First-principles data

Within r2SCAN+rVV10, MgCdS2 [I-42d] is found to have a cell volume of 379.2 Å³ and a number of atoms in the cell of 16.